AsTe [#225] / LDA / electronic DOS in a window of about ±0.4 eV centered on the Fermi energy 0.519 states/eV per atom